Calculated properties

r²SCAN with HSE06 band edges gives a Ge_As center in CaCuAs (P63/mmc) (growth conditions most conducive to defect formation) a formation energy with Fermi level in mid gap of -0.29 eV.
r2SCAN meta-GGA predicts that Ni4PtSn (P6/mmm) has an electrons per atom (filled shells, Sn 5p) of 3.1 and a band centre from the Fermi level (filled shells, Sn 5p) of -4.71 eV.
r2SCAN meta-GGA predicts that Ba2Zn2AsPO (Cm) (temperature: 300 K) has a lattice thermal conductivity of 2.4 W/(m K), an isotopically pure lattice thermal conductivity of 2.5 W/(m K), a lattice thermal conductivity in 100 nm grains of 1.7 W/(m K), a lattice thermal diffusivity of 1.4 mm²/s, an isochoric heat capacity of 1.76 MJ/(m³ K) and a heat capacity weighted anharmonic linewidth percent of frequency of 3.1.
r2SCAN meta-GGA predicts that Li4US5 (I4/m) has an energy above hull of 22 meV/atom, a cohesive energy of 4.14 eV/atom, a density of 3.88 g/cm³ and a formation energy with spin-orbit coupling of -1.497 eV/atom.
r2SCAN meta-GGA predicts that Cs2BaZn3F12 (R-3m) has an electrons per atom (filled shells, Cs 5p) of 6.0, a band centre from the Fermi level (filled shells, Cs 5p) of -4.98 eV, an electrons per atom (filled shells, Ba 5p) of 5.9, a band centre from the Fermi level (filled shells, Ba 5p) of -9.27 eV, an electrons per atom (filled shells, Zn 3d) of 9.7 and a band centre from the Fermi level (filled shells, Zn 3d) of -4.36 eV.
r²SCAN+rVV10 predicts that Ba3O2Br (P21/m) has an energy above hull of 47 meV/atom, a cohesive energy of 4.82 eV/atom and a density of 4.35 g/cm³.
HSE06 hybrid DFT predicts that La2MgNiO6 (C2/m) has a calculated least direct gap of 2.89 eV and a calculated band gap with spin-orbit coupling of 2.67 eV.
r2SCAN meta-GGA gives PbCeV2O8 (I-4m2) a field gradient Vzz (Pb) of 5.08 ×10²¹ V/m², a field gradient's asymmetry (Pb) of 0.00, a field gradient Vzz (Ce) of -3.92 ×10²¹ V/m² and a field gradient's asymmetry (Ce) of 0.00.
r²SCAN+rVV10 gives glassy (In2O3)0.786(SnO2)0.214 (remark: a learned potential made the glass) a Cahill-Pohl minimum thermal conductivity at 300 K of 0.87 W/(m K), a Cahill-Pohl minimum thermal conductivity at high temperature of 0.97 W/(m K), a longitudinal speed of sound of 4.91 km/s and a transverse speed of sound of 2.44 km/s.
DD-r²SCANH with spin-orbit coupling gives LiAsSeS (Cc) an excess of the least direct gap over the band gap by DD-r2SCANH of 0.26 eV.
r2SCAN meta-GGA gives Au(AsF6)F (Imma) a hole mass (along a) of 2.9 m_e, a hole mass (along b) of 20 m_e and a hole mass (along c) of 48 m_e.
r2SCAN meta-GGA gives the (110) face of spinel zinc thiochromite (Fd-3m) (terminated by half a layer of S over half a layer of Cr, half a layer of S and ZnCrS2) a surface energy of 1.15 J/m2.
DFT (PBEsol) gives Nd2Ti3O8I2 (Pbcn) (remark: 4f moments left out) a net moment of 0.00 μB/atom.
r²SCAN+rVV10 predicts that a hexagonal AlN(10-10)/hexagonal GaN(10-10) junction has a work of separation of 4.43 J/m², a shortest distance across of 1.88 Å and an interface dipole of -0.437 eV.
r²SCAN+rVV10 gives CeAuI5 (C2/c) an electrons per atom (filled shells, Ce 5d) of 2.2, an electrons per atom (filled shells, Ce 4f) of 1.1, a band centre from the valence band top (filled shells, Ce 4f) of -0.64 eV, an electrons per atom (filled shells, Au 5d) of 9.7, a band centre from the valence band top (filled shells, Au 5d) of -3.02 eV and an electrons per atom (filled shells, I 5p) of 5.2.
DFT-LDA gives Rb2K2ZnP2 (R-3m) (+1.2% strain applied along the [1-100] axis) an energy relative to the unstrained cell of 0.474 meV/atom and a uniaxial stress, positive in tension of 0.379 GPa.
r2SCAN meta-GGA predicts that NaAlSi (P4/nmm) has a plasma energy of 1.6 eV, a root mean square Fermi speed of 0.38 ×10⁶ m/s, a states of both spins at Fermi level of 0.14 per eV per atom, an electron phonon coupling lambda of 0.31, a transport electron phonon coupling of 0.42 and a phonon energy below which half of the transport coupling lies of 22 meV.
r2SCAN meta-GGA gives KIn(SeO3)2 (Pnma) (at 300 K) a frequency below which heat is carried (50%) of 39 cm-1 and a frequency below which heat is carried (90%) of 141 cm-1.
r²SCAN+rVV10 with HSE06 band edges gives a N_Se center in ScPSe3S (P-1) (Wyckoff 2i, at 0.12 0.54 0.79 in direct coordinates) a zero phonon line (electron capture at charge 0) of 1.37 eV, a relaxation energy (electron capture at charge 0) of 0.46 eV, a mean phonon energy (electron capture at charge 0) of 33 meV, a lower bound on the Huang Rhys factor (electron capture at charge 0) of 13.9, a classical barrier to nonradiative capture (electron capture at charge 0) of 0.45 eV and an emission peak if radiative (electron capture at charge 0) of 0.91 eV.
r²SCAN+rVV10 gives FrUZrTe5 (Pmma) a site moments (U) of 2.32 μB and a site moments (Zr) of 0.08 μB.
r2SCAN meta-GGA predicts that BaMgAu2Ga2 (P-3m1) has a wavelength (dip in reflectance) of 490 nm and a reflectance (dip in reflectance) of 43 %.
r2SCAN meta-GGA predicts that NaCa2Al2(PO4)2(OH)F4·2H2O (P21/m) (temperature: 300 K) has a lattice thermal conductivity within one 100 nm grain (a) of 2.5 W/(m K), a lattice thermal conductivity within one 100 nm grain (b) of 2.2 W/(m K) and a lattice thermal conductivity within one 100 nm grain (c) of 2.0 W/(m K).
r²SCAN+rVV10 gives Sc3SeBr4Cl3 (P3m1) a field gradient Vzz (Sc) of 0.60 ×10²¹ V/m², a field gradient's asymmetry (Sc) of 0.12, a quadrupole coupling size (Sc) of 3.21 MHz, a highest NQR line (Sc) of 0.686 MHz, a field gradient Vzz (Se) of 0.24 ×10²¹ V/m² and a field gradient's asymmetry (Se) of 0.00.
r²SCAN with HSE06 band edges gives a Zr2Si/Si(001) Schottky contact an electron barrier of 0.381 eV and a hole barrier of 0.738 eV.